First-principles data

Mo2PbSn3 [Fmm2, No. 42] was studied in DFT (PBEsol), where its unit cell volume (Z = 4) equals 498.9 Å³.
Within DFT (r2SCAN), Cl4IRb5 [I4/mmm, No. 139] is found to have a unit cell volume of 790.1 Å³ and a number of formula units Z of 2.